crystal	space group	theory	remark	result
TaV4Si3	I4/mcm	rev-vdW-DF2	-	unit cell volume (32 atoms) 439.4 Å³
GeSi3C3Sn	Cm	PBEsol	-	unit cell volume 220.1 Å³; number of formula units Z 2
AlPd2	I4/mmm	HSE06	-	unit cell volume 86.19 Å³; number of formula units Z 2
SrSn	Cmcm	r2SCAN+rVV10	-	unit cell volume 274.6 Å³; number of formula units Z 4; volume per atom 34.33 Å³
IrCo2Ga3	P4/mmm	HSE06	doubtful	unit cell volume (Z = 1) 76.82 Å³
ordered SrS0.25Te0.625Se0.125	Immm	MACE-MPA-0+D3(BJ) (machine-learned potential)	-	unit cell volume (32 atoms) 1062 Å³
ordered GaAs0.6Sb0.4	R3m	MACE-MPA-0 (machine-learned potential)	-	unit cell volume (hexagonal axes) 784.4 Å³; number of atoms in the cell 30
Zn2Al	Fm-3m	optB88-vdW	-	unit cell volume (Z = 4) 218.6 Å³
magnesium silicon arsenide	P3m1	PBEsol+D3	-	unit cell volume 93.36 Å³; number of atoms in the cell 4
Pu4Ge3	I-43d	r2SCAN	-	unit cell volume 680.7 Å³; number of formula units Z 4; volume per atom 24.31 Å³
Th6Ni5Bi8	I-4	r2SCAN	-	unit cell volume 936.3 Å³; number of formula units Z 2; volume per atom 24.64 Å³
PtAu	Pm-3m	PBE	-	unit cell volume 33.48 Å³; number of formula units Z 1
TaMoS3Te	P3m1	HSE06+D3(BJ)	-	unit cell volume 112.9 Å³; number of atoms in the cell 6
PuCoSb	F-43m	r2SCAN	-	unit cell volume 261.1 Å³; number of formula units Z 4
AuHg4	I4/m	HSE06	-	unit cell volume 239.5 Å³; number of atoms in the cell 10
AlBN2	P-4m2	PET-MAD-S 1.6 (machine-learned potential)	-	unit cell volume (4 atoms) 32.14 Å³
TaNbGeSe	P1	WC	-	unit cell volume 140.6 Å³; number of formula units Z 2
Ta2CSe2	C2/m	r2SCAN+D3(BJ)	-	unit cell volume (Z = 2) 172.8 Å³
Hg4SeTe3	R3m	Stillinger-Weber (force field)	-	unit cell volume (hexagonal axes) 773.9 Å³; number of formula units Z 3
Ba2PtAuAs2	P-6m2	PBEsol	-	unit cell volume (6 atoms) 157.1 Å³; volume per atom 26.18 Å³
InSc3O6	R3	PBEsol	-	unit cell volume (hexagonal axes) 356.6 Å³; number of atoms in the cell 30; volume per atom 11.89 Å³
PbIn2O4	Fd-3m	PBEsol	-	unit cell volume (Z = 8) 846.4 Å³
Li2CuW2O8	P-1	PBE	-	unit cell volume 146.5 Å³; number of formula units Z 1
Mg2GaN	R-3m	LDA	-	unit cell volume (hexagonal axes) 181.9 Å³; number of atoms in the cell 12
ZrSn(PO4)2	C2/m	r2SCAN	-	unit cell volume 336.5 Å³; number of formula units Z 2; volume per atom 14.02 Å³
KBeBr3	Cmc21	HSE06	-	unit cell volume 652.4 Å³; number of formula units Z 4
ScInN2	P4/mmm	MS2	-	unit cell volume 48.32 Å³; number of formula units Z 1
perovskite sodium magnesium fluoride	Pnma	r2SCAN+rVV10	-	unit cell volume (20 atoms) 219.4 Å³; volume per atom 10.97 Å³
H8N2ClF	F-43m	PBEsol	-	unit cell volume 362.5 Å³; number of formula units Z 4
C8H12O4	P-1	PET-OMat-S+D3(BJ) (machine-learned potential)	-	unit cell volume (Z = 1) 190.7 Å³
Cd2Cl3Br	P3m1	LDA	-	unit cell volume 142.0 Å³; number of formula units Z 1
scandium disilicate	P2_1/m	r2SCAN	-	unit cell volume (22 atoms) 246.6 Å³; volume per atom 11.21 Å³